formula & space group & theory & result \\
\hline
Au4 Mg2 Pd3 & C2/m, No. 12 & DFT-r2SCAN & principal component of the electric field gradient at the magnesium site 0.17 ×10²¹ V/m²; η$_Q$(Mg) 0.27; modulus of the magnesium nuclear quadrupole coupling e²Qq/h 0.808 MHz; highest ν$_{NQR}$(Mg) 0.239 MHz \\
Ce1 Co1 Ga1 & C2/m, No. 12 & DFT-r2SCAN & principal component of the electric field gradient at the cobalt site 16.8 ×10²¹ V/m²; η$_Q$(Co) 0.05; modulus of the cobalt nuclear quadrupole coupling e²Qq/h 171 MHz; highest ν$_{NQR}$(Co) 36.6 MHz; principal component of the electric field gradient at the gallium site -6.19 ×10²¹ V/m²; η$_Q$(Ga) 0.97 \\
Ag1 Ir1 Zn4 & C2/m, No. 12 & DFT-r2SCAN & principal component of the electric field gradient at the silver site 2.92 ×10²¹ V/m²; η$_Q$(Ag) 0.44 \\
F13 Li1 Sb4 & I$\bar{4}$, No. 82 & DFT-r2SCAN & principal component of the electric field gradient at the lithium site -0.09 ×10²¹ V/m²; η$_Q$(Li) 0.00; modulus of the lithium nuclear quadrupole coupling e²Qq/h 0.087 MHz; highest ν$_{NQR}$(Li) 0.044 MHz; principal component of the electric field gradient at the antimony site -34.5 ×10²¹ V/m²; η$_Q$(Sb) 0.16 \\
Nb2Ru3Zn & Cmmm & DFT-r2SCAN & principal component of the electric field gradient at the niobium site 1.94 ×10²¹ V/m²; η$_Q$(Nb) 0.66; modulus of the niobium nuclear quadrupole coupling e²Qq/h 15.0 MHz; highest ν$_{NQR}$(Nb) 2.40 MHz; principal component of the electric field gradient at the zinc site -1.74 ×10²¹ V/m²; η$_Q$(Zn) 0.81 \\
Hf2 N4 Ta1 Zr1 & P2/m, No. 10 & DFT-r2SCAN & principal component of the electric field gradient at the zirconium site -0.91 ×10²¹ V/m²; η$_Q$(Zr) 0.19; modulus of the zirconium nuclear quadrupole coupling e²Qq/h 3.88 MHz; highest ν$_{NQR}$(Zr) 1.15 MHz; principal component of the electric field gradient at the tantalum site 1.99 ×10²¹ V/m²; η$_Q$(Ta) 0.95 \\
Ga2 La5 Ni1 & Pbam, No. 55 & DFT-r2SCAN & principal component of the electric field gradient at the nickel site 10.4 ×10²¹ V/m²; η$_Q$(Ni) 0.02; modulus of the nickel nuclear quadrupole coupling e²Qq/h 40.9 MHz; highest ν$_{NQR}$(Ni) 20.4 MHz; principal component of the electric field gradient at the gallium site 1.85 ×10²¹ V/m²; η$_Q$(Ga) 0.63 \\
Ca5 Pd1 & Pnma, No. 62 & DFT-r2SCAN & principal component of the electric field gradient at the palladium site 3.98 ×10²¹ V/m²; η$_Q$(Pd) 0.94; modulus of the palladium nuclear quadrupole coupling e²Qq/h 63.5 MHz; highest ν$_{NQR}$(Pd) 17.0 MHz \\
Mg3IrZn2 & P2/m & DFT-r2SCAN & principal component of the electric field gradient at the zinc site 1.30 ×10²¹ V/m²; η$_Q$(Zn) 0.43; modulus of the zinc nuclear quadrupole coupling e²Qq/h 3.83 MHz; highest ν$_{NQR}$(Zn) 1.11 MHz \\
L11 PtAg & R$\bar{3}$m, No. 166 & DFT-r2SCAN & principal component of the electric field gradient at the silver site -5.56 ×10²¹ V/m²; η$_Q$(Ag) 0.00 \\
Ag1 Al1 Cd2 O4 & I$\bar{4}$2m, No. 121 & DFT-r2SCAN & principal component of the electric field gradient at the silver site 10.3 ×10²¹ V/m²; η$_Q$(Ag) 0.00; principal component of the electric field gradient at the cadmium site 3.17 ×10²¹ V/m²; η$_Q$(Cd) 0.00; principal component of the electric field gradient at the aluminum site 0.088 ×10²¹ V/m²; η$_Q$(Al) 0.00 \\
CrZn5 & Cmmm & DFT-r2SCAN & principal component of the electric field gradient at the chromium site -1.28 ×10²¹ V/m²; η$_Q$(Cr) 0.63; modulus of the chromium nuclear quadrupole coupling e²Qq/h 4.63 MHz; highest ν$_{NQR}$(Cr) 2.46 MHz \\
Fe1 Nb1 Ru1 Zn1 & I$\bar{4}$m2, No. 119 & DFT-r2SCAN & principal component of the electric field gradient at the niobium site 1.87 ×10²¹ V/m²; η$_Q$(Nb) 0.00; modulus of the niobium nuclear quadrupole coupling e²Qq/h 14.5 MHz; highest ν$_{NQR}$(Nb) 2.41 MHz; principal component of the electric field gradient at the iron site 2.84 ×10²¹ V/m²; η$_Q$(Fe) 0.00 \\
F1 H1 Na2 & R$\bar{3}$m, No. 166 & DFT-r2SCAN & principal component of the electric field gradient at the sodium site 0.015 ×10²¹ V/m²; η$_Q$(Na) 0.00; modulus of the sodium nuclear quadrupole coupling e²Qq/h 0.038 MHz; highest ν$_{NQR}$(Na) 0.019 MHz; principal component of the electric field gradient at the hydrogen site 0.018 ×10²¹ V/m²; η$_Q$(H) 0.00 \\
Al1 Fe2 Y2 & P4/mbm, No. 127 & DFT-r2SCAN & principal component of the electric field gradient at the yttrium site 2.58 ×10²¹ V/m²; η$_Q$(Y) 0.22; principal component of the electric field gradient at the iron site 1.54 ×10²¹ V/m²; η$_Q$(Fe) 0.76; principal component of the electric field gradient at the aluminum site 1.87 ×10²¹ V/m²; η$_Q$(Al) 0.00 \\
Pd1 Y2 Zn16 & R3m, No. 160 & DFT-r2SCAN & principal component of the electric field gradient at the palladium site -0.50 ×10²¹ V/m²; η$_Q$(Pd) 0.00; modulus of the palladium nuclear quadrupole coupling e²Qq/h 7.94 MHz; highest ν$_{NQR}$(Pd) 2.38 MHz \\